Tl2CrPaS4 (space group P2/m) by DFT-r2SCAN -> saturation magnetisation μ_0M_s 0.30 T, spin polarization at the Fermi level 84 %